Simulation summary

At the r²SCAN+rVV10 shifted to the HSE06 gap level, SrTlI3 [Cmcm, no. 63] shows a real part of the refractive index for E ∥ a at 589 nm of 2.19, a n (E ∥ b, λ = 589 nm) of 2.16 and a RI at 589 nm (along c) of 2.14.